DFT results

Calculations on Co₃Mn₃V₂O₁₆ in #1 with r²SCAN+U yield an elastic constant (C44) of 67.2 GPa, an elastic constant (C55) of 68.0 GPa, an elastic constant (C66) of 97.3 GPa, an elastic constant (C14) of 4.1 GPa, an elastic constant (C15) of 1.4 GPa and an elastic constant (C16) of -1.8 GPa.
With r²SCAN+U, we obtain for SrFe(PO₄)₂ in #2 an elastic constant (C45) of 1.6 GPa, an elastic constant (C46) of 3.9 GPa and an elastic constant (C56) of 1.2 GPa.
With r2SCAN meta-GGA, we obtain for AgPd4Se8 in F-43m an elastic constant (C11) of 66.9 GPa, an elastic constant (C12) of 50.4 GPa and an elastic constant (C44) of 23.1 GPa.
Calculations on MgNiFe₄O₈ in #12 with r²SCAN+U yield an elastic constant (C46) of 17.2 GPa.
Calculations on Mg10FeO11 in P-1 with r²SCAN+U yield an elastic constant (C45) of -4.8 GPa, an elastic constant (C46) of -8.2 GPa and an elastic constant (C56) of -5.8 GPa.
With r2SCAN meta-GGA, we obtain for La2Ag2Ga3 in C2/m an elastic constant (C46) of -9.4 GPa.
With r2SCAN meta-GGA, we obtain for Sr₆AlIr₂O₁₂ in #12 an elastic constant (C11) of 240 GPa, an elastic constant (C12) of 103 GPa, an elastic constant (C13) of 80.5 GPa, an elastic constant (C22) of 239 GPa, an elastic constant (C23) of 82.2 GPa and an elastic constant (C33) of 257 GPa.
With r2SCAN meta-GGA, we obtain for Ti₄Nb₄Mo₃ in #12 an elastic constant (C44) of 66.4 GPa, an elastic constant (C55) of 38.8 GPa, an elastic constant (C66) of 35.9 GPa, an elastic constant (C15) of 5.7 GPa, an elastic constant (C25) of -10.4 GPa and an elastic constant (C35) of 8.0 GPa.
Calculations on BaCe(CO₃)₂F in #166 with r²SCAN+U yield an elastic constant (C11) of 157 GPa, an elastic constant (C12) of 59.2 GPa, an elastic constant (C13) of 44.3 GPa, an elastic constant (C33) of 104 GPa, an elastic constant (C44) of 28.9 GPa and an elastic constant (C14) of -11.7 GPa.
With r2SCAN meta-GGA, we obtain for Ba₂WO₃F₄ in #9 an elastic constant (C44) of 29.4 GPa, an elastic constant (C55) of 37.6 GPa, an elastic constant (C66) of 33.4 GPa, an elastic constant (C15) of -17.3 GPa, an elastic constant (C25) of 2.8 GPa and an elastic constant (C35) of -15.0 GPa.
With r2SCAN meta-GGA, we obtain for NdNi₄Si in #65 an elastic constant (C11) of 237 GPa, an elastic constant (C12) of 95.8 GPa, an elastic constant (C13) of 115 GPa, an elastic constant (C22) of 256 GPa, an elastic constant (C23) of 120 GPa and an elastic constant (C33) of 289 GPa.
Calculations on CaSn in Cmcm with r2SCAN meta-GGA yield an elastic constant (C44) of 23.3 GPa, an elastic constant (C55) of 35.7 GPa and an elastic constant (C66) of 15.8 GPa.
Calculations on C11H9FN2O2 in P-1 with r²SCAN+rVV10 yield an elastic constant (C44) of 7.5 GPa, an elastic constant (C55) of 10.9 GPa, an elastic constant (C66) of 11.4 GPa, an elastic constant (C14) of 0.2 GPa, an elastic constant (C15) of -2.3 GPa and an elastic constant (C16) of -4.8 GPa.
With r2SCAN meta-GGA, we obtain for Ti5Sn3Si in P63/mcm an elastic constant (C11) of 233 GPa, an elastic constant (C12) of 75.8 GPa, an elastic constant (C13) of 59.1 GPa, an elastic constant (C33) of 236 GPa and an elastic constant (C44) of 85.7 GPa.
With r²SCAN+rVV10, we obtain for Ba₃Ag₂Zn₂Sb₄ in #164 an elastic constant (C11) of 95.4 GPa, an elastic constant (C12) of 32.7 GPa, an elastic constant (C13) of 25.1 GPa, an elastic constant (C33) of 66.0 GPa, an elastic constant (C44) of 19.2 GPa and an elastic constant (C14) of -5.4 GPa.
Calculations on VOF₃ in #7 with r²SCAN+rVV10 yield an elastic constant (C44) of 24.9 GPa, an elastic constant (C55) of 19.5 GPa, an elastic constant (C66) of 15.8 GPa, an elastic constant (C15) of -4.8 GPa, an elastic constant (C25) of 4.1 GPa and an elastic constant (C35) of -9.1 GPa.
With r²SCAN+rVV10, we obtain for La3SnO in C2/m an elastic constant (C44) of 29.8 GPa, an elastic constant (C55) of 33.0 GPa, an elastic constant (C66) of 33.7 GPa, an elastic constant (C15) of 4.9 GPa, an elastic constant (C25) of 2.4 GPa and an elastic constant (C35) of 10.4 GPa.
Calculations on V₅B₆ in #65 with r2SCAN meta-GGA yield an elastic constant (C11) of 666 GPa, an elastic constant (C12) of 88.4 GPa, an elastic constant (C13) of 147 GPa, an elastic constant (C22) of 683 GPa, an elastic constant (C23) of 141 GPa and an elastic constant (C33) of 522 GPa.
With r²SCAN+U, we obtain for GeV2O4F2 in Pnma an elastic constant (C11) of 214 GPa, an elastic constant (C12) of 82.7 GPa, an elastic constant (C13) of 99.1 GPa, an elastic constant (C22) of 177 GPa, an elastic constant (C23) of 73.7 GPa and an elastic constant (C33) of 166 GPa.
Calculations on La₄Ni₃Ga in #25 with r2SCAN meta-GGA yield an elastic constant (C11) of 64.9 GPa, an elastic constant (C12) of 32.9 GPa, an elastic constant (C13) of 46.4 GPa, an elastic constant (C22) of 77.8 GPa, an elastic constant (C23) of 45.9 GPa and an elastic constant (C33) of 49.4 GPa.
Calculations on Ca₁₀Si₆F in #121 with r2SCAN meta-GGA yield an elastic constant (C11) of 88.9 GPa, an elastic constant (C12) of 18.7 GPa, an elastic constant (C13) of 36.7 GPa, an elastic constant (C33) of 58.4 GPa, an elastic constant (C44) of 32.8 GPa and an elastic constant (C66) of 37.7 GPa.
With r2SCAN meta-GGA, we obtain for β-NaFeO2-type ZnGeN₂ an elastic constant (C11) of 334 GPa, an elastic constant (C12) of 130 GPa, an elastic constant (C13) of 90.1 GPa, an elastic constant (C22) of 325 GPa, an elastic constant (C23) of 97.9 GPa and an elastic constant (C33) of 382 GPa.
Calculations on Cr3Se3S in Cm with r2SCAN meta-GGA yield an elastic constant (C11) of 132 GPa, an elastic constant (C12) of 53.7 GPa, an elastic constant (C13) of 35.4 GPa, an elastic constant (C22) of 141 GPa, an elastic constant (C23) of 41.6 GPa and an elastic constant (C33) of 123 GPa.
Calculations on In₅Ga₂Sn in #2 with r2SCAN meta-GGA yield an elastic constant (C44) of 13.0 GPa, an elastic constant (C55) of 21.7 GPa, an elastic constant (C66) of 13.8 GPa, an elastic constant (C14) of -0.6 GPa, an elastic constant (C15) of -1.8 GPa and an elastic constant (C16) of 2.7 GPa.